DFT results

Q: What does r2SCAN meta-GGA give for GdZn<sub>2</sub>Ge<sub>2</sub> [I4/mmm] (constrained to the GdCu<sub>2</sub>Ge<sub>2</sub> lattice)?
A: The total magnetic moment per atom is 1.42 μB per atom.

Q: What does optB86b-vdW give for alpha-Sm [R-3m] (remark: 4f moments left out)?
A: The total magnetic moment per atom is 0.00 μB per atom.

Q: What does r2SCAN meta-GGA give for La2CuSnO6 [P21/m]?
A: The total magnetic moment per atom is 0.00 μB per atom.

Q: What does r2SCAN+SOC give for LaMnGe [P4/nmm] (under uniaxial strain of -1% in the [001] direction)?
A: The total magnetic moment per atom is 1.09 μB per atom.

Q: What does HSE06 hybrid DFT give for BaLa2ZnO5 [I4/mcm]?
A: The total magnetic moment per atom is 0.00 μB per atom.

Q: What does r2SCAN meta-GGA give for Mn<sub>4</sub>Co<sub>5</sub>Ga [R-3m] (remark: the magnetic order is undecided)?
A: The total magnetic moment per atom is 0.00 μB per atom.

Task: estimate the r2SCAN+rVV10 result for Ca<sub>3</sub>Se<sub>2</sub>S [Cc].
Answer: total magnetic moment per atom 0.00 μB per atom

Task: estimate the r2SCAN+U+rVV10 result for Tl<sub>2</sub>MnTeO<sub>6</sub> [P-31c].
Answer: total magnetic moment per atom 0.00 μB per atom

Task: estimate the r2SCAN meta-GGA result for Ca<sub>2</sub>Ni<sub>3</sub>IrSn<sub>4</sub> [P-4m2].
Answer: total magnetic moment per atom 0.00 μB per atom

Task: estimate the r2SCAN meta-GGA result for CaSF [Cmce].
Answer: total magnetic moment per atom 0.00 μB per atom

Task: estimate the HSE06 hybrid DFT result for Ba<sub>3</sub>SrMn<sub>2</sub>O<sub>6</sub> [C2].
Answer: total magnetic moment per atom 0.58 μB per atom

Task: estimate the r2SCAN+rVV10 result for Ag(NO<sub>3</sub>)<sub>2</sub> [P2<sub>1</sub>/c].
Answer: total magnetic moment per atom 0.11 μB per atom

Q: What does r2SCAN meta-GGA give for alpha-Cu(NO<sub>3</sub>)<sub>2</sub>?
A: The total magnetic moment per atom is 0.00 μB per atom.

Task: estimate the TM result for Ti<sub>2</sub>Pt<sub>6</sub>B [Fm-3m].
Answer: total magnetic moment per atom 0.31 μB per atom

Task: estimate the r2SCAN+U result for Cs2Mn(AsO4)(CO3) [P21/m].
Answer: total magnetic moment per atom 0.00 μB per atom

Task: estimate the HSE06 hybrid DFT result for CdGaPS [R3m].
Answer: total magnetic moment per atom 0.00 μB per atom